crystal, symmetry, theory, result
monoclinic Pd3BiSb, C2/m, r2SCAN meta-GGA, average net Bader charge per Pd atom -0.31 e; average net Bader charge per Bi atom 0.43 e; average net Bader charge per Sb atom 0.50 e
orthorhombic SrZn4, Cmcm, r2SCAN meta-GGA, average net Bader charge per Sr atom 1.38 e; average net Bader charge per Zn atom -0.34 e
tetragonal Zr4RhCu, I422, r2SCAN meta-GGA, average net Bader charge per Zr atom 0.78 e; average net Bader charge per Rh atom -1.87 e; average net Bader charge per Cu atom -1.27 e
Sr6AgN, C2/m, r2SCAN+rVV10, average net Bader charge per Sr atom 0.71 e; average net Bader charge per Ag atom -2.14 e; average net Bader charge per N atom -2.09 e
orthorhombic Cu3Au2Al, Cmmm, r2SCAN meta-GGA, average net Bader charge per Cu atom -0.12 e; average net Bader charge per Au atom -0.56 e; average net Bader charge per Al atom 1.48 e
tetragonal Ca2La4Sb3N2, I4/mmm, r2SCAN+rVV10, average net Bader charge per Ca atom 1.45 e; average net Bader charge per La atom 1.56 e; average net Bader charge per Sb atom -1.84 e; average net Bader charge per N atom -1.80 e
cubic RhIrCuSi, F-43m, r2SCAN meta-GGA, average net Bader charge per Rh atom -0.42 e; average net Bader charge per Ir atom -0.96 e; average net Bader charge per Cu atom 0.33 e; average net Bader charge per Si atom 1.05 e
MnZr2S4, Cm, r2SCAN meta-GGA, average net Bader charge per Mn atom 1.04 e; average net Bader charge per Zr atom 1.97 e; average net Bader charge per S atom -1.25 e
tetragonal YSc3Ir4, P4/mmm, r2SCAN meta-GGA, average net Bader charge per Y atom 1.66 e; average net Bader charge per Sc atom 1.64 e; average net Bader charge per Ir atom -1.64 e
orthorhombic MgPdIn2, Cmcm, r2SCAN meta-GGA, average net Bader charge per Mg atom 1.54 e; average net Bader charge per Pd atom -1.43 e; average net Bader charge per In atom -0.06 e
rhombohedral NiMn15O32, R-3m, r2SCAN+U, average net Bader charge per Ni atom 1.53 e; average net Bader charge per Mn atom 1.99 e; average net Bader charge per O atom -0.98 e
triclinic C14H18N6, P-1, r2SCAN+rVV10, average net Bader charge per C atom 0.06 e; average net Bader charge per H atom 0.01 e; average net Bader charge per N atom -0.17 e
cubic NaEuB12, Fm-3m, r2SCAN meta-GGA, average net Bader charge per Na atom 0.89 e; average net Bader charge per Eu atom 1.72 e; average net Bader charge per B atom -0.22 e
monoclinic C8H2Br4S2, C2/c, r2SCAN+rVV10, average net Bader charge per C atom -0.10 e; average net Bader charge per H atom 0.10 e; average net Bader charge per S atom 0.36 e; average net Bader charge per Br atom -0.02 e
orthorhombic Rb2Pt3ZrS6, Fmmm, r2SCAN meta-GGA, average net Bader charge per Rb atom 0.86 e; average net Bader charge per Pt atom 0.16 e; average net Bader charge per Zr atom 2.13 e; average net Bader charge per S atom -0.72 e
orthorhombic KCeAgS3, Cmcm, r2SCAN+rVV10, average net Bader charge per K atom 0.84 e; average net Bader charge per Ag atom 0.28 e; average net Bader charge per Ce atom 1.93 e; average net Bader charge per S atom -1.02 e
C14H14N8NiO2, P21/c, r2SCAN+rVV10, average net Bader charge per Ni atom 1.29 e; average net Bader charge per C atom 0.28 e; average net Bader charge per O atom -1.19 e; average net Bader charge per N atom -0.51 e; average net Bader charge per H atom 0.09 e
tetragonal Mg3Pd2Au, P4/mmm, r2SCAN meta-GGA, average net Bader charge per Mg atom 1.59 e; average net Bader charge per Pd atom -1.62 e; average net Bader charge per Au atom -1.55 e
hexagonal NaC3O3N3H3Cl, P63/mmc, r2SCAN meta-GGA, average net Bader charge per Na atom 0.92 e; average net Bader charge per C atom 2.04 e; average net Bader charge per O atom -1.28 e; average net Bader charge per N atom -1.34 e; average net Bader charge per H atom 0.52 e; average net Bader charge per Cl atom -0.76 e
CrAm2O4, I4/mmm, r2SCAN+U, average net Bader charge per Cr atom 1.83 e; average net Bader charge per Am atom 1.79 e; average net Bader charge per O atom -1.35 e
ferroelectric BaAl2O4, -, r2SCAN meta-GGA, average net Bader charge per Ba atom 1.64 e; average net Bader charge per Al atom 2.56 e; average net Bader charge per O atom -1.69 e
K3NdBi2Se6, C2/m, r2SCAN+rVV10, average net Bader charge per K atom 0.80 e; average net Bader charge per Nd atom 1.89 e; average net Bader charge per Bi atom 1.20 e; average net Bader charge per Se atom -1.11 e
orthorhombic CaAgAu, Imm2, r2SCAN meta-GGA, average net Bader charge per Ca atom 1.44 e; average net Bader charge per Ag atom -0.45 e; average net Bader charge per Au atom -0.98 e
tetragonal Sr2Pd3PtSb4, P-4m2, r2SCAN meta-GGA, average net Bader charge per Sr atom 1.45 e; average net Bader charge per Pd atom -0.67 e; average net Bader charge per Pt atom -0.98 e; average net Bader charge per Sb atom 0.02 e